DFT results

zinc-blende ZnTe by DFT-LDA → conventional cell volume 213.7 Å³, number of formula units Z 4
yttrium(III) nitride (space group P63/mmc) by DFT (r2SCAN) → cell volume V 68.58 Å³, number of formula units Z 2
niobium(IV) selenide (space group P42/mnm) by DFT (r2SCAN) → cell volume 141.0 Å³, number of formula units Z 2, volume per atom 23.50 Å³
LaCo3B2 (space group P6/mmm) by DFT (PBEsol) → unit cell volume (6 atoms) 66.42 Å³
EuSO4 (space group Cmcm) by DFT (PBE) → cell volume V 391.0 Å³, number of formula units Z 4
SrAl2PbO6 (space group P4/mmm) by DFT (PBEsol) → unit cell volume (Z = 1) 108.6 Å³
Hf2NbS3Te3 (space group P3m1) by rev-vdW-DF2 → cell volume V (Z = 1) 220.2 Å³
KCdF3 (space group Im-3) by DFT (PBE) → unit-cell volume (Z = 8) 690.0 Å³